Calculated properties

## Cs₂ThO₃ (Cmc2₁)
r2SCAN+rVV10 results
density: 6.13 g/cm^3
energy above the convex hull of competing phases: 70 meV atom⁻¹
cohesive energy: 5.41 eV/atom
measured: Cs2ThO3 (cubic): density = 6.349 g/cm³ (theoretical (X-ray) density)

## Li₅BO₄ (Aea2)
r2SCAN+rVV10 results
average volume per atom: 7.9 Å^3/atom